Simulation summary

PBEsol+DMFT gives Fe4Cu5 (No. 139) a largest lasting moment of a d shell in the paramagnet of 1.988 μB and a largest instantaneous moment of a d shell of 2.433 μB.
PBEsol+DMFT gives ScLaRu2O6 (No. 12) a largest lasting moment of a d shell in the paramagnet of 0.389 μB, a largest instantaneous moment of a d shell of 1.460 μB and a mass enhancement of the quasiparticles of 1.480.